Simulation summary

Q: What does band alignment (HSE06, as a correction to r2SCAN+rVV10) give for tetragonal KTbCl4(211) surface (#125) (against: Si) (remark: about 0.4 eV more on a face of like energy; 4f levels left out)?
A: The electron barrier height Φ_e from Si at the most stable surface calculated with HSE06 is 1.10 eV and the min(CBO, VBO) vs. Si (HSE06) is 1.10 eV.

Task: estimate the band alignment (HSE06, as a correction to r2SCAN+rVV10) result for monoclinic CdZr(AsO4)2(10-1) surface (#12) (against: Si) (remark: about 1.4 eV more on a face of like energy).
Answer: electron barrier height Φ_e from Si at the most stable surface calculated with HSE06 0.60 eV